Simulation summary

Within r2SCAN+U, clinopyroxene CaFeGe2O6 is found to have a crystal density of 4.60 g/cm^3 and a formation energy ΔEcp relative to the most competing phases of 6 meV/atom.
Within r2SCAN+rVV10, melt-quenched amorphous Ta2O5–Al2O3–GeO2 (51.7 mol% Ta2O5, 20.7 mol% Al2O3, 27.6 mol% GeO2) (remark: a learned potential made the glass) is found to have a mass per unit volume of 6.343 g/cm^3, an elastic modulus of 96.671 GPa, an average cation coordination of 5.156, an average bond length of 1.899 angstrom and a formation energy E_f of -2.861 eV per atom.
Within r2SCAN+U, Ba2Ti2O5 in Pmmm, no. 47 is found to have a crystal density of 5.77 g/cm^3.
ordered RbBr0.2I0.8 in I4/mmm, no. 139 was studied in r2SCAN, where its crystal density equals 3.441 g/cm^3, its ⟨dNN⟩ equals 3.603 angstrom, its length of lattice vector a equals 5.179 angstrom, its c lattice constant equals 36.52 angstrom and its mean distance d_avg of the 6 nearest atoms from the Rb site equals 3.659 angstrom.
Tm5S7 in C2/m, no. 12 was studied in r2SCAN+rVV10, where its crystal density equals 6.89 g/cm^3, its formation energy ΔEcp relative to the most competing phases equals -8 meV/atom and its total density of states (TDOS) at EF equals 0.11 per eV per atom.
Within r2SCAN, CeNi2Zn in P63/mmc, no. 194 is found to have a crystal density of 8.72 g/cm^3 and an energy of cohesion of 4.01 eV per atom.
CaAl2O4 in P21/m was studied in r2SCAN, where its crystal density equals 3.64 g/cm^3, its formation energy ΔEcp relative to the most competing phases equals -13 meV/atom and its energy of cohesion equals 6.27 eV per atom. As measured, CaAl2O4 (orthorhombic) has a density of 2.98 g/cm³ (single crystal).
melt-quenched amorphous ZnO–GeO2–WO3 (71 mol% ZnO, 15 mol% GeO2, 14 mol% WO3) was studied in r2SCAN+rVV10 (remark: a learned potential made the glass), where its volumetric mass density equals 5.78 g/cm^3.
amorphous Ge23Se58Te19 was studied in r2SCAN+rVV10 (remark: a learned potential made the glass), where its mass per unit volume equals 4.518 g/cm^3, its elastic modulus equals 15.850 GPa, its mean number of nearest neighbours equals 2.473, its average bond length equals 2.446 angstrom and its formation energy E_f equals -0.113 eV per atom.
Y6RuSn2 in P-62m, no. 189 was studied in r2SCAN, where its crystal density equals 5.81 g/cm^3.
ZnTe in F-43m, no. 216 was studied in r2SCAN, where its crystal density equals 5.61 g/cm^3, its formation energy ΔEcp relative to the most competing phases equals -402 meV/atom and its energy of cohesion equals 2.44 eV per atom. Experiment gives ZnTe (F-43m) a density of 5.636 g/cm³ (zincblende) and a cohesive energy of 2.31 eV per atom (Born-Haber cycle).
Within r2SCAN, Ta2Ag2C in R-3m, no. 166 is found to have a crystal density of 12.67 g/cm^3, a ⟨dNN⟩ of 2.455 angstrom, a length of lattice vector a of 3.069 angstrom, a c lattice constant of 28.41 angstrom and a mean distance d_avg of the 13 nearest atoms from the Ag site of 3.040 angstrom.